First-principles data

When the point defect Si_i in Al6CoGa2 [P-62m, No. 189] is calculated with DFT-r2SCAN (remark: with the framework broken), the binding energy of an extra silicon atom to the host lattice is -0.32 eV.